DFT results

- Y₈CoGa₂ (space group C2/m): r²SCAN shear modulus 23.3 GPa, Young's modulus 60.6 GPa, Poisson ratio 0.30, density 5.14 g/cm³, hydrostatic bulk modulus 50.6 GPa, universal anisotropy index 1.7
- Sr2PtGa2 (space group C2/m): r²SCAN shear modulus 19.3 GPa, Young's modulus 51.0 GPa, Poisson ratio 0.32, density 6.31 g/cm³, hydrostatic bulk modulus 45.0 GPa, universal anisotropy index 0.40
- Ti₃CuO (space group Cmcm): r²SCAN shear modulus 93.7 GPa, Young's modulus 238 GPa, Poisson ratio 0.27, density 5.71 g/cm³, hydrostatic bulk modulus 172 GPa, universal anisotropy index 0.12
- Ni₂RhS₄ (space group Imma): r²SCAN shear modulus 47.9 GPa, Young's modulus 123 GPa, Poisson ratio 0.28, density 5.32 g/cm³, hydrostatic bulk modulus 95.1 GPa
- Er₂Cr₂C₃ (space group C2/m): r²SCAN shear modulus 82.8 GPa, Young's modulus 212 GPa, Poisson ratio 0.28, density 8.59 g/cm³, hydrostatic bulk modulus 161 GPa, universal anisotropy index 0.56
- ordered Hf₀.₇₅Ti₀.₂₅N (space group R3̄m): r²SCAN shear modulus 175 GPa, Young's modulus 434 GPa, Poisson ratio 0.24, density 12 g/cm³, hydrostatic bulk modulus 277 GPa, universal anisotropy index 0.31
- LiNdP₄N₈ (space group Pnma): r²SCAN shear modulus 103 GPa, Young's modulus 254 GPa, Poisson ratio 0.24, density 4.08 g/cm³, hydrostatic bulk modulus 163 GPa, universal anisotropy index 0.17
- Sr₃ZrSi₂O₉ (space group P2₁/c): r²SCAN shear modulus 55.1 GPa, Young's modulus 141 GPa, Poisson ratio 0.28, density 4.27 g/cm³, hydrostatic bulk modulus 104 GPa, universal anisotropy index 0.10
- MnCoSb₂ (space group P3̄m1): r²SCAN shear modulus 54 GPa, Young's modulus 135 GPa
- SrPtZn₂Al (space group Imm2): r²SCAN shear modulus 26.7 GPa, Young's modulus 71.2 GPa, Poisson ratio 0.34, density 7.27 g/cm³, hydrostatic bulk modulus 71.4 GPa, universal anisotropy index 0.70
- Ga2AlTe3 (space group C2/m): r2SCAN+rVV10 shear modulus 13.6 GPa, Young's modulus 34.0 GPa, Poisson ratio 0.25, density 4.92 g/cm³, hydrostatic bulk modulus 18.9 GPa, universal anisotropy index 2.8
- Ba₂AuGe₃ (space group Fmmm): r²SCAN shear modulus 36.1 GPa, Young's modulus 88.2 GPa, Poisson ratio 0.22, density 6.85 g/cm³, hydrostatic bulk modulus 51.8 GPa, universal anisotropy index 0.23
- Sr4PS2 (space group Cmcm): r2SCAN+rVV10 shear modulus 26.8 GPa, Young's modulus 66.6 GPa, Poisson ratio 0.24, density 3.51 g/cm³, hydrostatic bulk modulus 42.9 GPa, universal anisotropy index 0.34
- CsLuCdTe3 (space group Cmcm): r2SCAN+rVV10 shear modulus 15.4 GPa, Young's modulus 37.7 GPa, Poisson ratio 0.23, density 6.16 g/cm³, hydrostatic bulk modulus 21.5 GPa, universal anisotropy index 0.82 [measured: density 6.106 g/cm³ (orthorhombic, X-ray density)]
- BaFeO3 (space group P4/mbm): r²SCAN shear modulus 79.4 GPa, Young's modulus 196 GPa
- La₇Y₂ (space group P3̄1m): r²SCAN shear modulus 17.6 GPa, Young's modulus 42.5 GPa, Poisson ratio 0.21, density 5.66 g/cm³, hydrostatic bulk modulus 24.3 GPa, universal anisotropy index 1.0
- Y₃Cu₆Ga₅ (space group Immm): r²SCAN shear modulus 43.6 GPa, Young's modulus 115 GPa, Poisson ratio 0.32, density 7.18 g/cm³, hydrostatic bulk modulus 103 GPa, universal anisotropy index 1.2
- BaAu₂Zn₂ (space group I4/mmm): r²SCAN shear modulus 14.6 GPa, Young's modulus 40.8 GPa, Poisson ratio 0.39, density 9.62 g/cm³, hydrostatic bulk modulus 62.7 GPa, universal anisotropy index 1.4
- ZnGa₂GeAsP₃ (space group P2₁2₁2₁): r²SCAN shear modulus 54 GPa, Young's modulus 133 GPa
- Ti₉In₄C₆ (space group P6₃/mmc): r²SCAN shear modulus 100 GPa, Young's modulus 246 GPa
- Ca₄GeTe₂ (space group I4̄2d): r2SCAN+rVV10 shear modulus 25 GPa, Young's modulus 62 GPa
- LaCuZnFeO₆ (space group Pc): r2SCAN+U shear modulus 42.5 GPa, Young's modulus 115 GPa, Poisson ratio 0.35, density 6.29 g/cm³, hydrostatic bulk modulus 111 GPa, universal anisotropy index 2.5
- PdAuSi (space group F4̄3m): r²SCAN shear modulus 34.7 GPa, Young's modulus 97.0 GPa, Poisson ratio 0.40, density 11.1 g/cm³, hydrostatic bulk modulus 156 GPa, universal anisotropy index 0.06
- Cu₈Al₄CrGeO₁₄ (space group Cm): r²SCAN shear modulus 66 GPa, Young's modulus 175 GPa